Computed values

Formula	Space group	Theory	E$_f$ [eV atom⁻¹]
monoclinic ErSm$_2$K$_3$Te$_6$	C2/m	r²SCAN+rVV10	-1.7
orthorhombic Al$_3$Au$_3$La	Pmmn	r²SCAN	-0.7